{"formula": "Ca3Ga6BiSb2", "sg": "C2/m, monoclinic", "xc": "GGA-PBEsol", "cell volume V [Å³]": 541.3, "number of formula units Z": 2}
{"formula": "Al6BAs7", "sg": "R3m, rhombohedral", "xc": "GGA-PBEsol", "cell volume V (hexagonal axes, 42 atoms) [Å³]": 905.7}
{"formula": "Sr3MoTe5", "sg": "I4/mcm, tetragonal", "xc": "r²SCAN", "cell volume (Z = 4) [Å³]": 1244, "volume per atom [Å³]": 34.55}
{"formula": "Zn3STe2", "sg": "I-4m2, tetragonal", "xc": "PET-MAD-S 1.6+D3(BJ) (machine-learned potential)", "volume of the unit cell (Z = 2) [Å³]": 298.5}
{"formula": "Al3GaO6", "sg": "Cm, monoclinic", "xc": "GGA-PBE", "unit cell volume (20 atoms) [Å³]": 200.9}
{"formula": "Rb4SeTe", "sg": "P4/mmm, tetragonal", "xc": "PET-MAD-S 1.6 (machine-learned potential)", "unit cell volume [Å³]": 283.0, "number of formula units Z": 1, "volume per atom [Å³]": 47.16}
{"formula": "Rb2Ba4Mn5TeO18", "sg": "R-3m, rhombohedral", "xc": "r2SCAN+U", "cell volume (hexagonal axes, 90 atoms) [Å³]": 1198}
{"formula": "ZnNiAl4O8", "sg": "R3m, rhombohedral", "xc": "r2SCAN+U", "volume of the conventional unit cell (hexagonal axes) [Å³]": 396.5, "number of formula units Z": 3, "volume per atom [Å³]": 9.440}
{"formula": "BaSr3H4N4", "sg": "Imm2", "xc": "MS-PBEl", "unit-cell volume [Å³]": 394.2, "number of formula units Z": 2, "volume per atom [Å³]": 16.42}
{"formula": "Pu6In2C", "sg": "Fm-3m, cubic", "xc": "r²SCAN", "unit cell volume (Z = 4) [Å³]": 904.7}
{"formula": "Ge", "sg": "Ia-3", "xc": "MACE-MPA-0 (machine-learned potential)", "cell volume V [Å³]": 347.3, "number of atoms in the cell": 16}
{"formula": "NaSbTe2", "sg": "P4mm, tetragonal", "xc": "r²SCAN", "unit cell volume [Å³]": 129.2, "number of formula units Z": 1}
{"formula": "LiInAuSn", "sg": "F-43m, cubic", "xc": "DFT-LDA", "cell volume (Z = 4) [Å³]": 308.6}
{"formula": "TiSiO4", "sg": "F-43m", "xc": "DFT-LDA", "cell volume [Å³]": 480.3, "number of atoms in the cell": 24}
{"formula": "Bi2Sb2Se3Te3", "sg": "Pm, monoclinic", "xc": "PBE+D3(BJ)", "volume of the conventional unit cell [Å³]": 296.4, "number of formula units Z": 1}
{"formula": "Pb2Te5", "sg": "C2/m, monoclinic", "xc": "WC", "remark": "doubtful: it relaxed to a cell whose proportions differ from the given one's by over 8%", "conventional cell volume (14 atoms) [Å³]": 458.8, "volume per atom [Å³]": 32.77}